Simulation summary

r2SCAN+rVV10 gives NpOAt (P4/nmm, No. 129) a centre-to-centre layer separation in the crystal of 9.24 Å and a min. interlayer contact length of 4.32 Å.

r2SCAN+rVV10 gives Ta2WSe6 (C2/m) a centre-to-centre layer separation in the crystal of 6.47 Å and a min. interlayer contact length of 3.61 Å.